With HSE06+SOC, we obtain for conduction electrons in AuScSnTe3 [P21/m] a highest power factor over relaxation time (with a coefficient of at least 100 microvolt per K, 300 K) of 12 ×10¹⁰ W/(m K² s).

With r²SCAN, we obtain for HfTiZn2 [P4/mmm] an absorption of a small sphere in water (400 to 700 nm) of 17 μm²/μm³ and an absorption of a small sphere in water (700 to 1350 nm) of 5.7 μm²/μm³.

With r²SCAN, we obtain for YAl3N4 [Pmm2] a density of 3.905 g/cm³, a mean distance to the nearest neighbour of 1.941 Å, a lattice constant a of 3.248 Å, a lattice constant b of 6.744 Å, a lattice constant c of 4.386 Å and a mean distance from the Al site to its 4 nearest neighbours of 1.921 Å.

With r²SCAN, we obtain for FeCo2Pt3 [Cmmm] a site moments (Fe) of 3.39 μB.

With r²SCAN, we obtain for Ta5CrFe4 [P4/mmm] a permittivity at 633 nm (ε1) of 9.1 and a permittivity at 633 nm (ε2) of 28.

Calculations on NaNbS2 [P63/mmc] with r²SCAN yield an energy to give off solid S of 2.55 eV per S atom and a mass that the first step gives off as S of 26.7 %.

With r²SCAN+U, we obtain for Ca8Fe5W3O24 [P-1] a shear modulus of 84.3 GPa, a Young's modulus of 216 GPa, a Poisson ratio of 0.28, a density of 5.53 g/cm³, a hydrostatic bulk modulus of 164 GPa and a universal anisotropy index of 0.08.

Calculations on Sr2MgRuO6 [R-3] with r²SCAN yield a mean spins with what they induce (Ru) of 1.98 μB.

With r²SCAN, we obtain for CuP3O9 [P212121] an other spins edge below the valence band top of 0.06 eV and an other spins edge above the conduction band bottom of 5.46 eV.

Calculations on Cd2Zn2PSeSBr [P21] with HSE06 yield a theoretical least direct gap of 2.24 eV.

Calculations on the cubic CaF2(111)/tetragonal TeO2(110) interface with r²SCAN+rVV10 yield a work of separation of 0.386 J/m², a shortest distance across of 2.33 Å and an interface dipole of 0.0915 eV.

With r²SCAN+SOC, we obtain for Cu3TaTe2Se2 [Cmm2] a valence spin splitting of 6 meV, a valence spin splitting coefficient α of 0.21 eV Å, a conduction spin splitting of 32 meV and a conduction spin splitting coefficient α of 0.50 eV Å.